Calculated properties

[r2SCAN meta-GGA] AgAl3La3 (No. 12): energy above hull (E_hull) = 55 meV per atom, atomization energy per atom = 4.03 eV/atom, electronic density of states at the Fermi level N(E_F) = 0.63 per eV per atom, band-structure Sommerfeld coefficient γ_band = 10.29 mJ/(mol K²), density = 5.52 g/cm3
[r2SCAN meta-GGA] KCeCoS3 (Cmcm): energy above hull (E_hull) = 32 meV per atom, atomization energy per atom = 4.65 eV/atom, electronic density of states at the Fermi level N(E_F) = 0.38 per eV per atom, band-structure Sommerfeld coefficient γ_band = 5.34 mJ/(mol K²), density = 3.67 g/cm3
[r2SCAN meta-GGA] GaPt3Sn4Y2 (No. 115): energy above hull (E_hull) = 145 meV per atom, atomization energy per atom = 4.84 eV/atom, electronic density of states at the Fermi level N(E_F) = 0.24 per eV per atom, band-structure Sommerfeld coefficient γ_band = 5.6 mJ/(mol K²), density = 10.02 g/cm3, heat of formation with spin-orbit effects included = -0.709 eV/atom
[r2SCAN meta-GGA] Mg2Rh3Y3Zn (No. 38): energy above hull (E_hull) = 8 meV per atom, atomization energy per atom = 4.42 eV/atom, electronic density of states at the Fermi level N(E_F) = 0.49 per eV per atom, band-structure Sommerfeld coefficient γ_band = 10.44 mJ/(mol K²), density = 6.38 g/cm3
[r2SCAN meta-GGA] AgNbS3 (Cmcm): phonon entropy at 50 K = 22.0 J/(mol K), phonon entropy at 100 K = 51.5 J/(mol K), phonon entropy at 200 K = 107.5 J/(mol K), phonon entropy at 298 K = 150.0 J/(mol K), phonon entropy at 600 K = 232.0 J/(mol K), phonon entropy at 1000 K = 294.5 J/(mol K)
[r2SCAN meta-GGA] Cr3MnPd12 (P4/mmm): energy above hull (E_hull) = 5 meV per atom, atomization energy per atom = 4.14 eV/atom, electronic density of states at the Fermi level N(E_F) = 1.26 per eV per atom, band-structure Sommerfeld coefficient γ_band = 47.5 mJ/(mol K²), density = 10.43 g/cm3
[r2SCAN, harmonic, at constant volume] double perovskite Ba2O6SbSc: lattice specific heat at 298 K in the harmonic approximation (r2SCAN) = 202 J/(mol K)
[r2SCAN, harmonic] Sn2Ta (No. 70): edge wavenumber ratio ν_high/ν_low for the first gap in the r2SCAN lattice vibration spectrum (1 in the absence of a gap) = 1, r2SCAN zero-point vibrational energy = 21.9 meV per atom, vibrational contribution to the entropy at 298 K using the r²SCAN functional = 124.2 J/(mol K)
[r2SCAN+U] Cs2CoO3 (Cmce): phonon entropy at 50 K = 35.4 J/(mol K), phonon entropy at 100 K = 81.6 J/(mol K), phonon entropy at 200 K = 150.0 J/(mol K), phonon entropy at 298 K = 198.6 J/(mol K), phonon entropy at 600 K = 294.0 J/(mol K), phonon entropy at 1000 K = 367.8 J/(mol K)
[r2SCAN meta-GGA] Cu2PtSr (No. 59): energy above hull (E_hull) = 59 meV per atom, atomization energy per atom = 4.21 eV/atom, electronic density of states at the Fermi level N(E_F) = 0.32 per eV per atom, band-structure Sommerfeld coefficient γ_band = 3.00 mJ/(mol K²), density = 8.50 g/cm3, heat of formation with spin-orbit effects included = -0.376 eV/atom
[r2SCAN+rVV10] Ca2P2Se6 (R-3): phonon entropy at 50 K = 48 J/(mol K), phonon entropy at 100 K = 129 J/(mol K), phonon entropy at 200 K = 254 J/(mol K), phonon entropy at 298 K = 341 J/(mol K), phonon entropy at 600 K = 506 J/(mol K), phonon entropy at 1000 K = 631 J/(mol K)
[r2SCAN meta-GGA] Co2MnMo (No. 225): energy above hull (E_hull) = 47 meV per atom, atomization energy per atom = 4.64 eV/atom, electronic density of states at the Fermi level N(E_F) = 0.30 per eV per atom, band-structure Sommerfeld coefficient γ_band = 2.84 mJ/(mol K²), density = 8.81 g/cm3
[r2SCAN meta-GGA] Sc2HfAg (P4/mmm): energy above hull (E_hull) = 46 meV per atom, atomization energy per atom = 4.42 eV/atom, electronic density of states at the Fermi level N(E_F) = 0.96 per eV per atom, band-structure Sommerfeld coefficient γ_band = 9.04 mJ/(mol K²), density = 7.26 g/cm3, heat of formation with spin-orbit effects included = -0.106 eV/atom
[r2SCAN+rVV10] BFSe (No. 160): isochoric molar heat capacity at 50 K = 12.6 J/(mol K), isochoric molar heat capacity at 100 K = 27.9 J/(mol K), isochoric molar heat capacity at 200 K = 45.9 J/(mol K), isochoric molar heat capacity at 298 K = 55.2 J/(mol K), isochoric molar heat capacity at 600 K = 67.2 J/(mol K), isochoric molar heat capacity at 1000 K = 71.7 J/(mol K)
[PBEsol+DMFT] C2Hf3S2Ti (No. 187): linear specific heat coefficient γ = 3.672 mJ/(mol K²)
[r2SCAN meta-GGA] Y2Ta4Al3C3 (C2/c): energy above hull (E_hull) = 0.0 meV per atom, atomization energy per atom = 6.80 eV/atom, electronic density of states at the Fermi level N(E_F) = 0.43 per eV per atom, band-structure Sommerfeld coefficient γ_band = 12.0 mJ/(mol K²), density = 8.83 g/cm3, heat of formation with spin-orbit effects included = -0.657 eV/atom
[PBEsol+DMFT] VNi2Se6 (C2/m): linear specific heat coefficient γ = 43.632 mJ/(mol K²)
[r2SCAN+rVV10] silicon zinc phosphorus oxide glass (Si0.8Zn0.12P0.08O1.92) (remark: a learned potential made the glass; the cells have voids): vibrational entropy at 300 K = 1.84 k_B per atom, vibrational zero-point energy = 101 meV per atom
[r2SCAN meta-GGA] plutonium diboride (PuB2) (No. 191): energy above hull (E_hull) = 26 meV per atom, atomization energy per atom = 5.69 eV/atom, electronic density of states at the Fermi level N(E_F) = 0.76 per eV per atom, band-structure Sommerfeld coefficient γ_band = 5.40 mJ/(mol K²), density = 12.47 g/cm3, heat of formation with spin-orbit effects included = -0.533 eV/atom [expt.: density = 12.81 g/cm³ (X-ray)]
[r2SCAN meta-GGA] Nb6S8Zn (No. 147): energy above hull (E_hull) = 71 meV per atom, atomization energy per atom = 5.40 eV/atom, electronic density of states at the Fermi level N(E_F) = 0.35 per eV per atom, band-structure Sommerfeld coefficient γ_band = 12.4 mJ/(mol K²), density = 5.38 g/cm3
[r2SCAN meta-GGA] PSY (No. 129): energy above hull (E_hull) = 62 meV per atom, atomization energy per atom = 5.23 eV/atom, electronic density of states at the Fermi level N(E_F) = 0.08 per eV per atom, band-structure Sommerfeld coefficient γ_band = 0.54 mJ/(mol K²), density = 4.33 g/cm3
[r2SCAN meta-GGA] ε1-Cu3Ge (Pmmn): isochoric molar heat capacity at 50 K = 32.0 J/(mol K), isochoric molar heat capacity at 100 K = 69.6 J/(mol K), isochoric molar heat capacity at 200 K = 90.4 J/(mol K), isochoric molar heat capacity at 298 K = 95.2 J/(mol K), isochoric molar heat capacity at 600 K = 98.8 J/(mol K), isochoric molar heat capacity at 1000 K = 99.2 J/(mol K)
[r2SCAN meta-GGA] Hf3TaC4 (Cmmm): energy above hull (E_hull) = 0.0 meV per atom, atomization energy per atom = 8.21 eV/atom, electronic density of states at the Fermi level N(E_F) = 0.17 per eV per atom, band-structure Sommerfeld coefficient γ_band = 3.28 mJ/(mol K²), density = 13.13 g/cm3, heat of formation with spin-orbit effects included = -1.019 eV/atom
[PBEsol+DMFT] Fe4Hf3Ta (1 1 0) surface (No. 123), thickness t = 4.3 Å: linear specific heat coefficient γ = 52.184 mJ/(mol K²)
[PET-OMAD-S (machine-learned potential)] Al2CaTe4 (No. 97): min. optical phonon freq. at Γ (imag. as negative) = 47.00 cm-1, directionally averaged linear coefficient of thermal expansion (CTE) at 300 K = 14.54 10⁻⁶/K, basal-plane linear expansion coefficient α_⊥ at 300 K = 13.57 10⁻⁶/K, α_c at 300 K = 16.47 10⁻⁶/K, Grüneisen γ(300 K) = 0.940, isobaric heat capacity at 300 K = 167.09 J/(mol K)
[r2SCAN meta-GGA] CaGe2LaPt (No. 12): energy above hull (E_hull) = 0.0 meV per atom, atomization energy per atom = 4.92 eV/atom, electronic density of states at the Fermi level N(E_F) = 0.43 per eV per atom, band-structure Sommerfeld coefficient γ_band = 5.10 mJ/(mol K²), density = 7.27 g/cm3, heat of formation with spin-orbit effects included = -1.022 eV/atom
[r2SCAN+rVV10] Ba4SnSb4 (P42/nmc): isochoric molar heat capacity at 50 K = 139.5 J/(mol K), isochoric molar heat capacity at 100 K = 194.4 J/(mol K), isochoric molar heat capacity at 200 K = 216.0 J/(mol K), isochoric molar heat capacity at 298 K = 220.5 J/(mol K), isochoric molar heat capacity at 600 K = 223.2 J/(mol K), isochoric molar heat capacity at 1000 K = 224.1 J/(mol K)
[r2SCAN+rVV10] PdS3Si (No. 12): phonon entropy at 50 K = 12.0 J/(mol K), phonon entropy at 100 K = 37.0 J/(mol K), phonon entropy at 200 K = 85.5 J/(mol K), phonon entropy at 298 K = 124.5 J/(mol K), phonon entropy at 600 K = 203.5 J/(mol K), phonon entropy at 1000 K = 265.5 J/(mol K)
[r2SCAN meta-GGA] NPdTiZr2 (No. 123): energy above hull (E_hull) = 93 meV per atom, atomization energy per atom = 6.04 eV/atom, electronic density of states at the Fermi level N(E_F) = 0.70 per eV per atom, band-structure Sommerfeld coefficient γ_band = 8.30 mJ/(mol K²), density = 7.21 g/cm3
[r2SCAN meta-GGA] CuS2Y (No. 62): isochoric molar heat capacity at 50 K = 28.8 J/(mol K), isochoric molar heat capacity at 100 K = 58.8 J/(mol K), isochoric molar heat capacity at 200 K = 84.8 J/(mol K), isochoric molar heat capacity at 298 K = 92.4 J/(mol K), isochoric molar heat capacity at 600 K = 98.0 J/(mol K), isochoric molar heat capacity at 1000 K = 99.2 J/(mol K)
[r2SCAN meta-GGA] Au3InMg5 (No. 193): energy above hull (E_hull) = 45 meV per atom, atomization energy per atom = 2.81 eV/atom, electronic density of states at the Fermi level N(E_F) = 0.24 per eV per atom, band-structure Sommerfeld coefficient γ_band = 5.04 mJ/(mol K²), density = 8.05 g/cm3, heat of formation with spin-orbit effects included = -0.462 eV/atom
[r2SCAN meta-GGA] HfZrPd6 (P63/mmc): energy above hull (E_hull) = 0.0 meV per atom, atomization energy per atom = 5.45 eV/atom, electronic density of states at the Fermi level N(E_F) = 0.17 per eV per atom, band-structure Sommerfeld coefficient γ_band = 3.28 mJ/(mol K²), density = 11.87 g/cm3, heat of formation with spin-orbit effects included = -0.864 eV/atom